With r2SCAN+rVV10, we obtain for GdBi3O6 (Cm) (remark: the magnetic order is undecided) a largest atomic moment of 6.86 μB, a magnetisation of 0.00 T and a lead of parallel spins over the best other order of 0.0 meV per magnetic atom.
With r2SCAN, we obtain for the (11-26) surface plane of tungstia (R-3c) (half a plane of O termination above half a plane of W, half a plane of O and O, from the bulk band edges) a surface electron affinity of 7.07 eV. As measured, WO3 (P21/c) has a surface electron affinity of 6.4 eV.
With PBEsol, we obtain for Rb2AgCuTe2 (P-6m2) a hole mass (harmonic mean over directions) of 0.128 m_e, a shear modulus (Hill average) of 16.85 GPa, a Young's modulus (Hill average) of 42.43 GPa, an elastic constant C11 of 76.29 GPa and an elastic constant C12 of 34.35 GPa.
With r2SCAN, we obtain for V4C2P (Cmcm) a shear modulus of 119 GPa, a Young's modulus of 308 GPa, a Poisson ratio of 0.30, a density of 5.76 g/cm³, a hydrostatic bulk modulus of 251 GPa and a universal anisotropy index of 0.69.
Calculations on manganese(IV) selenite (P21/c) with r2SCAN+U yield an electron mass (at 11° from c) of 1.2 m_e, an electron mass (along b) of 1.5 m_e and an electron mass (at 11° from the normal to the bc plane) of 1.6 m_e.
With r2SCAN, we obtain for calcium pentahydridoaluminate (P21/c) a bulk over shear modulus of 1.65, a longitudinal sound speed of 7.03 km/s, a transverse sound speed of 4.07 km/s, a mean sound speed of 4.51 km/s, a Debye temperature of 626 K and a minimum lattice thermal conductivity of 1.8 W/(m K).
Calculations on the 237Np Mössbauer spectrum of NaMg2NpO6 (R3) with r2SCAN yield an isomer shift against NpAl2 (Np) of -84 mm/s, a quadrupole coupling (Np) of 27.88 mm/s, a field gradient Vzz (Np) of 14.2 ×10²¹ V/m² and a field gradient's asymmetry (Np) of 0.00.
With r2SCAN, we obtain for TiPd6Te (P4/mmm) a shear modulus of 45.6 GPa, a Young's modulus of 125 GPa, a Poisson ratio of 0.37, a density of 10.7 g/cm³, a hydrostatic bulk modulus of 156 GPa and a universal anisotropy index of 0.49.
Calculations on a film of Ti3AlC2(0001) [P63/mmc] on HgCdTe2(100) [P-4m2] [zincblende (110)] with r2SCAN+rVV10 (remark: this method failed a lab check: work of separation) yield a work of separation of 2.61 J/m².
With HSE06, we obtain for Al on Zr's site next to Ga on Hf's site in HfZrO4 (Pc) (an ordered alloy) (remark: some electrons of Al_Zr–Ga_Hf(-4) may be the host's own; the host may rearrange around Al_Zr–Ga_Hf(-4)) a transition level above valence band (-2/-4) of 5.40 eV and a transition level below conduction band (-2/-4) of 0.18 eV.
Calculations on CuAmBr6 (C2/m) with r2SCAN+U+rVV10 yield a mean Bader basin volume (Cu) of 12.0 Å³, a mean Bader basin volume (Am) of 19.6 Å³ and a mean Bader basin volume (Br) of 34.8 Å³.
With r2SCAN, we obtain for Ti3Cr2Ge3 (P63/mcm) a plasma frequency of 1.68 eV, a rms Fermi velocity of 1.27 ×10⁵ m/s, a resistivity times mean free path of 25.2 ×10⁻¹⁶ Ω m², a lowest plasma frequency of 1.34 eV, a highest plasma frequency of 2.22 eV and a resistivity times mean free path along best axis of 15.8 ×10⁻¹⁶ Ω m².
Calculations on C13H8BrI2NO (P-1) with r2SCAN+rVV10 yield an electron mass (at 2° from a) of 3.5 m_e, an electron mass (at 14° from [01−1]) of 30 m_e and an electron mass (at 8° from [111]) of 45 m_e.
With r2SCAN, we obtain for Y4RhSb (P21/m) a reflectance (450 nm) of 43 %, a reflectance (550 nm) of 41 %, a reflectance (633 nm) of 43 % and a reflectance (650 nm) of 44 %.
Calculations on CdGaAsS (R3m) with r2SCAN yield an energy above hull of 12 meV/atom, a cohesive energy of 3.05 eV/atom and a density of 5.02 g/cm³.
With r2SCAN, we obtain for Ni2SnSb (Pmmn) a bulk modulus of 128 GPa.
With r2SCAN, we obtain for Mg3(BO3)2 (R-3c) a field gradient Vzz (Mg) of 0.87 ×10²¹ V/m², a field gradient's asymmetry (Mg) of 0.34, a quadrupole coupling size (Mg) of 4.21 MHz, a highest NQR line (Mg) of 1.24 MHz, a field gradient Vzz (B) of 2.82 ×10²¹ V/m² and a field gradient's asymmetry (B) of 0.00.
With r2SCAN+SOC, we obtain for Pd4Ag3 (I4/mmm) (on the lattice of Au4Ag3) a density of states within about 0.2 eV of the Fermi level of 0.843 states/eV per atom.
With r2SCAN, we obtain for Ga4SnBi (F-43m) an energy of formation of 0.24 eV/atom.
With r2SCAN, we obtain for MnRu2Zn (P4/mmm) a states at the Fermi level per eV per atom of its element (Mn 3d) of 0.21, a states at the Fermi level per eV per atom of its element (Ru 4d) of 0.53 and a states at the Fermi level per eV per atom of its element (Zn 3d) of 0.022.
With r2SCAN, we obtain for Sr2CaCu4O8 (Cmmm) a mean Bader basin volume (Sr) of 16.3 Å³, a mean Bader basin volume (Ca) of 10.9 Å³, a mean Bader basin volume (Cu) of 10.8 Å³ and a mean Bader basin volume (O) of 12.7 Å³.
With r2SCAN, we obtain for Au6Mn5 (Immm) (at 16 GPa) a density of states within about 0.4 eV of the Fermi level of 0.402 states/eV per atom, a spin polarisation near the Fermi level of 3.93 % and a largest spin moment on one atom of 3.938 μB.
Calculations on Cd(0001) on CaO(110) (rock salt structure) with r2SCAN+rVV10 (remark: this method failed a lab check: a work of adhesion's change between two substrates) yield a work of separation of 1.17 J/m², a work of adhesion (at most twice the metal's surface energy) of 0.919 J/m² and a contact angle of 0 degrees.
With r2SCAN, we obtain for the N_C–Cl_C complex in 4H-carborundum (remark: Cl_C–N_C(+4) may not be converged) a lowest energy found relative to the nearest pair (charge +4, 4.35 Å apart) of -0.33 eV and a lowest energy found relative to the nearest pair (charge +4, 4.36 Å apart) of -0.36 eV.
With r2SCAN, we obtain for AgMgIrF6 (P-31c) a shear modulus of 16.0 GPa, a Young's modulus of 43.7 GPa, a Poisson ratio of 0.37, a density of 5.73 g/cm³, a hydrostatic bulk modulus of 50.7 GPa and a universal anisotropy index of 0.73.
Calculations on the (001) surface plane of AuSbS2 (P-1) (11.9 Å film) with PET-MAD-S 1.6 (machine-learned potential) yield a surface energy of 0.20 J/m2.
With r2SCAN+rVV10, we obtain for ordered CsI0.75Cl0.25 (Cmmm) a mean electron mass of 0.38 m_e.
Calculations on a-Ti-La-Hf-O (cation ratio Ti:La:Hf = 48:35:17) with r2SCAN+rVV10 (remark: a learned potential made the glass; this method failed its lab check; its conductivities tend to be low) yield a Allen-Feldman thermal conductivity (100 K) of 0.393 W/(m K), a Allen-Feldman thermal conductivity (150 K) of 0.551 W/(m K), a Allen-Feldman thermal conductivity (200 K) of 0.669 W/(m K), a Allen-Feldman thermal conductivity (250 K) of 0.756 W/(m K), a Allen-Feldman thermal conductivity (400 K) of 0.896 W/(m K) and a Allen-Feldman thermal conductivity (500 K) of 0.939 W/(m K).
Calculations on beryllium polonide (F-43m) with HSE06+D3 yield a net moment of 0.00 μB/atom.
With PBEsol, we obtain for HfTaNi4Si4 (Cmmm) (remark: without LO-TO splitting) a top optical phonon of 546 cm-1.
With r2SCAN+U+rVV10, we obtain for CuCoCl3 (C2/m) a field gradient Vzz (Cu) of 4.45 ×10²¹ V/m², a field gradient's asymmetry (Cu) of 0.76, a quadrupole coupling size (Cu) of 23.6 MHz, a highest NQR line (Cu) of 12.9 MHz, a field gradient Vzz (Co) of 0.42 ×10²¹ V/m² and a field gradient's asymmetry (Co) of 0.10.
With HSE06, we obtain for electrons in TlDyTe2 (R-3m) a Seebeck coefficient at 900 K (doping 1e+18 per cm³) of -616 μV/K, a Seebeck coefficient at 900 K (doping 1e+19 per cm³) of -516 μV/K, a Seebeck coefficient at 900 K (doping 1e+20 per cm³) of -320 μV/K and a Seebeck coefficient at 900 K (doping 1e+21 per cm³) of -128 μV/K.